Formula  Symmetry  System  Method  Remark  E$_{form}$ [eV atom⁻¹]  observed
CrIBr$_2$  C2  spins ferromagnetic  r2SCAN  doubtful: it includes the strain energy of another functional's geometry  -1.1  CrIBr2 (phase not stated): formation enthalpy -79 kcal/mol (298 K)